Calculated properties

At the r2SCAN+rVV10 level, HfS₃ (001) grown on rhombohedral Ga₂O₃ (011̄2) shows a work of separation W_sep of 0.419 J/m^2, a shortest interatomic distance across the interface of 2.79 Å and an interfacial dipole shift of -0.833 eV. At the r2SCAN+rVV10 level, ZnP₂ (001) grown on Cs₂S₃ (010) shows a work of separation W_sep of 0.46 J/m^2, a shortest interatomic distance across the interface of 2.39 Å and an interfacial dipole shift of 3.02 eV. At the r2SCAN+rVV10 level, YGe (001) grown on BaB₂O₄ (112̄0) (remark: this method failed a lab check: work of separation) shows a work of separation W_sep of 0.88 J/m^2. According to r2SCAN+rVV10, NaInSe₂ (112̄0) grown on ZrS₂ (0001) has a work of separation W_sep of 0.280 J/m^2, a shortest interatomic distance across the interface of 3.02 Å and an interfacial dipole shift of -0.194 eV. According to r2SCAN+rVV10, AgAlTe₂ (103) grown on AgInSe₂ (103), lattice match 3 has an ideal work of separation of 1.24 J/m^2, a shortest interatomic distance across the interface of 2.39 Å and a potential step due to the interface dipole of 0.24 eV. At the r2SCAN+rVV10 level, PtSe₂ (0001) grown on Hf₃Te₂ (001) shows a work of separation W_sep of 0.349 J/m^2, a shortest interatomic distance across the interface of 3.41 Å and a CPD of 0.896 eV. At the r2SCAN+rVV10 level, Im-3m Na(100) on Pm-3m HoTl(100) shows a work of separation W_sep of 0.969 J/m^2, a shortest interatomic distance across the interface of 3.53 Å and a CPD of -0.847 eV. At the r2SCAN+rVV10 level, YCu₅ (101̄0) grown on CaCO₃ (101̄4) (remark: this method failed a lab check: work of separation) shows a work of separation W_sep of 1.29 J/m^2. At the r2SCAN+rVV10 level, Cu (001)/NbC (001) shows a work of separation W_sep of 2.36 J/m^2, an interfacial work of adhesion (bounded above by 2γ of the metal) of 2.36 J/m^2, a wetting angle of 80 deg and an interlayer distance at the interface of 2.10 Å. At the r2SCAN+rVV10 level, ScGe (010) grown on NbIr₃ (100) shows a work of separation W_sep of 4.75 J/m^2, a shortest interatomic distance across the interface of 2.57 Å and a CPD of -2.04 eV. According to r2SCAN+rVV10, Pt(111) on C(0001) (graphite structure) (remark: this method failed its lab check) has a work of separation W_sep of 0.58 J/m^2, an interfacial work of adhesion (bounded above by 2γ of the metal) of 0.58 J/m^2 and a wetting angle of 137 deg. Experiment gives Pt on C (graphite) a work of adhesion of 1.83 J/m² (2073 K, liquid metal, contact angle). At the r2SCAN+rVV10 level, Mo (110)/Ta₂O₅ (100) (remark: this method failed a lab check: a work of adhesion's change between two substrates) shows a work of separation W_sep of 1.91 J/m^2, an interfacial work of adhesion (bounded above by 2γ of the metal) of 1.91 J/m^2 and a wetting angle of 116 deg. According to r2SCAN+rVV10, NiSi₂ (110) grown on SiS₂ (010) (remark: this method failed a lab check: work of separation) has a work of separation W_sep of 0.25 J/m^2. According to r2SCAN+rVV10, YRh₂ (100) grown on Bi₂GeTe₄ (0001) (remark: this method failed a lab check: work of separation) has a work of separation W_sep of 2.15 J/m^2. According to r2SCAN+rVV10, Fm-3m RbCl(100) on Pnma SrGd2O4(001) has a work of separation W_sep of 0.447 J/m^2, a shortest interatomic distance across the interface of 2.81 Å and an interfacial dipole shift of -0.950 eV. According to r2SCAN+rVV10, Cmcm ZrSi2(001) on I4/mmm NbPd3(101) has a work of separation W_sep of 3.69 J/m^2, a shortest interatomic distance across the interface of 2.26 Å and a CPD of -0.31 eV.